First-principles data

1. Y₇Pd₂Se₂ (No. 44): MACE-MPA-0 (machine-learned potential) cell volume (Z = 2) 566.8 Å³
2. MnNi₇ (No. 225): PBEsol cell volume 339.8 Å³, number of formula units Z 4, volume per atom 10.62 Å³
3. InAlB2SbP3 (Pmm2): HSE06 cell volume (8 atoms) 147.5 Å³
4. Ca2Ni4InAs3 (P-4m2): r²SCAN cell volume 168.1 Å³, number of formula units Z 1, volume per atom 16.81 Å³
5. LaIrSbO₆ (No. 163): PBEsol cell volume (Z = 2) 249.4 Å³
6. Cs₇(CN)Cl₆ (No. 1): r²SCAN cell volume 503.9 Å³, number of atoms in the cell 15
7. UMgPt₆ (No. 123): r²SCAN cell volume 131.6 Å³, number of formula units Z 1
8. PdPt₂Ag₁₂Au₂₁ (No. 47): r²SCAN cell volume (Z = 1) 618.5 Å³